DFT results

Crystal & Symmetry & Method & Result \\
\hline
cubic VHf & Pm-3m & WC & volume of the conventional unit cell (Z = 1) 35.19 Å³ \\
Cu3Se2 & P4mm & DFT-r2SCAN & volume of the conventional unit cell (5 atoms) 83.84 Å³ \\